r²SCAN gives monoclinic Zr$_{4}$AgSi$_{4}$ (space group C2/m) an average interband ε₂ between 800 and 2500 nm of 31.
r²SCAN gives MoRu5 (space group Cm) an average interband ε₂ between 800 and 2500 nm of 59.
r²SCAN gives LaMg2GaSi (space group I4mm) an average interband ε₂ between 800 and 2500 nm of 30.
r²SCAN predicts that orthorhombic Pd$_{2}$PtAg$_{5}$ (space group Pbam) has an average interband ε₂ between 800 and 2500 nm of 32.
r²SCAN predicts that Ti4GaC3 (space group P63/mmc) has an average interband ε₂ between 800 and 2500 nm of 26.
r²SCAN predicts that Sc2RuGa3 (space group P63/mmc) has an average interband ε₂ between 800 and 2500 nm of 31.
r²SCAN gives orthorhombic HfZr$_{2}$Ir$_{2}$PdAl$_{3}$ (space group Amm2) an average interband ε₂ between 800 and 2500 nm of 27.
r²SCAN gives tetragonal BaNbRhAs$_{2}$ (space group I$\bar{4}$m2) an average interband ε₂ between 800 and 2500 nm of 14.
r²SCAN predicts that Ca2Sc4P3O2 (space group I4/mmm) has an average interband ε₂ between 800 and 2500 nm of 9.8.
r²SCAN predicts that monoclinic NiPt$_{3}$Ge$_{4}$ (space group Pm) has an average interband ε₂ between 800 and 2500 nm of 30.
r²SCAN predicts that tetragonal Rh$_{5}$Zn$_{2}$InB$_{2}$ (space group P4/mbm) has an average interband ε₂ between 800 and 2500 nm of 30.
r²SCAN gives Ba2Rh5Si4 (space group Fmmm) an average interband ε₂ between 800 and 2500 nm of 24.
r²SCAN gives rhombohedral SrY$_{2}$Ir$_{9}$ (space group R$\bar{3}$m) an average interband ε₂ between 800 and 2500 nm of 56.
r²SCAN gives Y6GeAs2Se3 (space group C2/m) an average interband ε₂ between 800 and 2500 nm of 1.2.
r²SCAN predicts that V5CrGa2 (space group I4/mmm) has an average interband ε₂ between 800 and 2500 nm of 43.
r²SCAN gives rhombohedral Ba$_{2}$Pt$_{6}$InAs (space group R$\bar{3}$m) an average interband ε₂ between 800 and 2500 nm of 26.
r²SCAN predicts that orthorhombic Th$_{2}$CoB$_{10}$ (space group Pbam) has an average interband ε₂ between 800 and 2500 nm of 23.
r²SCAN predicts that rhombohedral Sc$_{4}$AgZn$_{2}$Ga (space group R$\bar{3}$m) has an average interband ε₂ between 800 and 2500 nm of 15.
r²SCAN gives Ca3Pt2Si4 (space group C2/m) an average interband ε₂ between 800 and 2500 nm of 18.
r²SCAN predicts that tetragonal Zr$_{2}$Zn$_{2}$Al (space group P4/mbm) has an average interband ε₂ between 800 and 2500 nm of 30.
r²SCAN predicts that orthorhombic Hf$_{4}$IrCu (space group Cmmm) has an average interband ε₂ between 800 and 2500 nm of 47.
r²SCAN gives Pd6Bi (space group R-3m) an average interband ε₂ between 800 and 2500 nm of 53.
r²SCAN predicts that orthorhombic Ru$_{2}$AlP (space group Cmcm) has an average interband ε₂ between 800 and 2500 nm of 22.
r²SCAN predicts that MgCoGa4 (space group Pmma) has an average interband ε₂ between 800 and 2500 nm of 29.